| crystal | theory | result |
|---|---|---|
| cubic YB12(100) on orthorhombic BiGaO3(001) | r2SCAN+rVV10 | shortest interfacial contact distance 1.42 angstrom; interface dipole Δ -0.22 eV |
| cubic VN(100) on tetragonal Cu2HgSiTe4(001) | r2SCAN+rVV10 | shortest interfacial contact distance 1.97 angstrom; interface dipole Δ -0.52 eV |
| trigonal SiO2(10-10) on orthorhombic SrCO3(100), coincidence cell 2 | r2SCAN+rVV10 | shortest interfacial contact distance 1.66 angstrom |
| orthorhombic PtGe2(010) on orthorhombic BeSiN2(100) | r2SCAN+rVV10 | shortest interfacial contact distance 1.88 angstrom; interface dipole Δ 0.00101 eV |
| monoclinic BiScO3(010) on cubic BeS(110) | r2SCAN+rVV10 | shortest interfacial contact distance 1.56 angstrom |
| cubic MgCu2(110) on cubic BaSnO3(110), coincidence cell 4 | r2SCAN+rVV10 | shortest interfacial contact distance 1.88 angstrom; interface dipole Δ -0.639 eV |
| Pnnm CuSe2(001) on Fm-3m ZrO2(111), fit 3 | r2SCAN+rVV10 | shortest interfacial contact distance 1.97 angstrom; interface dipole Δ 0.0785 eV |
| tetragonal WSi2(110) on tetragonal Ga2Te5(100) | r2SCAN+rVV10 | shortest interfacial contact distance 2.59 angstrom; interface dipole Δ -1.25 eV |
| tetragonal AlInAs2(100) [zincblende (110)] on cubic Ge(100), coincidence cell 3 | r2SCAN+rVV10 | shortest interfacial contact distance 2.39 angstrom; interface dipole Δ -0.0805 eV |
| monoclinic Co2Al9(011) on tetragonal CaCrO4(110) | r2SCAN+rVV10 | shortest interfacial contact distance 1.74 angstrom; interface dipole Δ -1.07 eV |
| hexagonal YCu5(10-10) on hexagonal AlN(11-20) | r2SCAN+rVV10 | shortest interfacial contact distance 2.03 angstrom; interface dipole Δ -0.445 eV |
| cubic PdCu3(111) on hexagonal MoSe2(0001) | r2SCAN+rVV10 | shortest interfacial contact distance 2.51 angstrom; interface dipole Δ 0.41 eV |
| tetragonal ZrH2(101) on tetragonal Si3Ge(110) [diamond structure (100)], coincidence cell 4 | r2SCAN+rVV10 | shortest interfacial contact distance 2.35 angstrom |
| hexagonal Hf(10-10) on tetragonal CsAgO(100) | r2SCAN+rVV10 | shortest interfacial contact distance 2.04 angstrom; interface dipole Δ 2.09 eV |
| tetragonal Ta2Ni(211) on cubic MgS(100) | r2SCAN+rVV10 | shortest interfacial contact distance 2.27 angstrom; interface dipole Δ 1.99 eV |
| hexagonal SrAg5(10-10) on tetragonal ZnGa2Se4(100) | r2SCAN+rVV10 | shortest interfacial contact distance 2.60 angstrom; interface dipole Δ -2.17 eV |
| cubic MgAl2O4(100) on tetragonal Ba3In2O6(001) | r2SCAN+rVV10 | shortest interfacial contact distance 1.76 angstrom |
| Pa-3 PdSb2(100) on F-43m GaAs(100) | r2SCAN+rVV10 | shortest interfacial contact distance 2.46 angstrom; interface dipole Δ -0.68 eV |
| tetragonal Hf3Si2(100) on tetragonal Ga2AsP(001) [zincblende (100)] | r2SCAN+rVV10 | shortest interfacial contact distance 2.30 angstrom; interface dipole Δ -0.91 eV |
| Cmcm ZrSi2(001) on P63/mmc BaAgP(11-20), fit 4 | r2SCAN+rVV10 | shortest interfacial contact distance 2.26 angstrom; interface dipole Δ 1.74 eV |
| hexagonal AuSn(10-11) on cubic InSb(100) | r2SCAN+rVV10 | shortest interfacial contact distance 2.69 angstrom |
| SiO2(101) (I-42d) on orthorhombic As2O5(101), coincidence cell 2 | r2SCAN+rVV10 | shortest interfacial contact distance 1.68 angstrom |
| cubic Mo(110) on rhombohedral CdCN2(01-12) | r2SCAN+rVV10 | shortest interfacial contact distance 2.13 angstrom; interface dipole Δ 1.16 eV |
| C2/m Lu2Si2O7(110) on Fdd2 Sr3P4(100) | r2SCAN+rVV10 | shortest interfacial contact distance 2.52 angstrom |